Computed values

* HfNF (P2_1/c): r2SCAN meta-GGA magnetic moment 0.00 μB per formula unit
* Fe4W (I4/mmm): r2SCAN meta-GGA (remark: another spin order may be lower) total spin moment per formula unit 9.01 μB
* Ba4Pb2Ga3Ta3O18 (Imm2): r2SCAN meta-GGA magnetic moment 0.00 μB per formula unit
* SnMgAsP (I2_12_12_1): r2SCAN+rVV10 magnetic moment per formula unit 0.00 μB